According to r²SCAN, orthorhombic CeNiRu$_{2}$B$_{2}$ (#65) has a volume of the unit cell (Z = 2) of 149.6 Å³.

According to PBE, orthorhombic HfSeS (#62) has a cell volume of 293.9 Å³ and a number of atoms in the cell of 12.

At the r²SCAN level, MgSnBi2 (I-42d) shows a unit cell volume (16 atoms) of 603.5 Å³.

According to r²SCAN+rVV10, LiGe3AsTe5 (Cm) has a volume of the conventional unit cell (20 atoms) of 527.6 Å³.

At the r²SCAN level, orthorhombic Y$_{4}$Ga$_{3}$Sn (#44) shows a unit cell volume (Z = 2) of 396.2 Å³ and a volume per atom of 24.76 Å³.

According to r²SCAN, orthorhombic KAg$_{2}$Cd$_{2}$F$_{7}$ (#44) has a cell volume V of 405.1 Å³ and a number of atoms in the cell of 24.

According to r²SCAN+rVV10, Ca5SnSb2 (I4/mcm) has a unit cell volume (32 atoms) of 955.8 Å³.

At the PET-OMAD-S (machine-learned potential) level, cubic K$_{2}$WCl$_{6}$ (#225) shows a cell volume of 905.3 Å³ and a number of formula units Z of 4.

At the r²SCAN+D3(BJ) level, tetragonal CuSn$_{2}$ZnO$_{4}$ (#99) shows a unit cell volume (Z = 1) of 113.3 Å³ and a volume per atom of 14.16 Å³.

According to SevenNet-l3i5 (machine-learned potential), tetragonal NaLiSeO$_{4}$ (#82) has a volume of the conventional unit cell of 220.0 Å³ and a number of atoms in the cell of 14.

At the r²SCAN level, monoclinic Ca$_{2}$RhRuO$_{6}$ (#12) shows a cell volume of 222.8 Å³ and a number of atoms in the cell of 20.

According to PBEsol, orthorhombic TiRh$_{6}$Au$_{2}$ (#71) has a cell volume V of 258.1 Å³ and a number of atoms in the cell of 18.

At the r²SCAN level, Mo3Ir2Ni (Amm2) shows a unit cell volume (Z = 2) of 171.2 Å³.

According to MACE-MPA-0 (machine-learned potential), beta-Li$_{3}$Sb has a unit cell volume (16 atoms) of 282.2 Å³ and a volume per atom of 17.64 Å³.

According to r²SCAN+rVV10, monoclinic LiVO3 (C2/c) has a volume of the conventional unit cell (Z = 8) of 454.4 Å³.

At the WC level, cubic PtCu$_{3}$ (#221) shows a unit cell volume of 50.02 Å³ and a number of formula units Z of 1.

According to r²SCAN, tetragonal YPaAs$_{2}$ (#129) has a unit cell volume (Z = 2) of 195.0 Å³.

According to LDA, tetragonal Mo$_{4}$N$_{3}$ (#139) has a volume of the conventional unit cell of 147.8 Å³ and a number of formula units Z of 2.

According to PBEsol, tetragonal TiNi$_{3}$Cu$_{2}$ (#123) has a unit cell volume (6 atoms) of 69.09 Å³.

At the SOGGA level, WO2 (Fm-3m) shows a unit cell volume (Z = 4) of 116.5 Å³.

At the PBEsol level, orthorhombic Co$_{3}$Pd$_{3}$In$_{2}$Bi$_{2}$ (#25) shows a volume of the conventional unit cell (10 atoms) of 176.9 Å³ and a volume per atom of 17.69 Å³.

At the HSE12 level, MnRh2Ga (Fm-3m) shows a unit cell volume of 221.7 Å³ and a number of atoms in the cell of 16.

At the PBEsol level, tetragonal RuTaO$_{4}$ (#109) (remark: doubtful) shows a volume of the conventional unit cell of 264.8 Å³, a number of formula units Z of 4 and a volume per atom of 11.03 Å³.

According to r²SCAN, Ca2Nb4IrPt3 (Amm2) (remark: doubtful: it relaxed to a cell whose proportions differ from the given one's by over 8%) has a conventional cell volume of 423.5 Å³, a number of atoms in the cell of 20 and a volume per atom of 21.18 Å³.